Calculated properties

Cu2NiSiO5 (C2/c)
functional: r2SCAN+U
conventional cell volume: 409.0 Å³
number of formula units Z: 4
volume per atom: 11.36 Å³

Tl2CuGaO3 (Cm)
functional: HSE06+D3
conventional cell volume: 233.0 Å³
number of atoms in the cell: 14
volume per atom: 16.64 Å³

In₅P₄Sb (R3m, no. 160)
functional: PBEsol
volume of the conventional unit cell (hexagonal axes): 813.5 Å³
number of formula units Z: 3

TiSn (P6₃/mmc, no. 194)
functional: PBEsol
unit cell volume: 104.4 Å³
number of formula units Z: 2

IrPdSi (F4̄3m, no. 216)
functional: LDA
unit cell volume: 174.3 Å³
number of atoms in the cell: 12

LaNi₂Ge₂ (I4/mmm, no. 139)
functional: PBEsol
unit cell volume (Z = 2): 168.8 Å³

Lu₃BO₆ (Cmc2₁, no. 36)
functional: PBE
unit-cell volume: 472.0 Å³
number of formula units Z: 4

HgSiNP (P3m1, no. 156)
functional: PBE
volume of the unit cell: 71.00 Å³
number of formula units Z: 1

Na3Si17 (Fd-3m)
functional: r²SCAN
volume of the conventional unit cell (160 atoms): 3187 Å³

Cu₂SnSeTe₂ (Cmc2₁, no. 36)
functional: r2SCAN+rVV10
unit-cell volume: 634.6 Å³
number of formula units Z: 4

Sn7C (P3m1)
functional: PBEsol
conventional cell volume: 238.2 Å³
number of formula units Z: 1

Ca₂FeRu₃Si₂P₂ (Cm, no. 8)
functional: PBEsol
cell volume (Z = 4): 624.4 Å³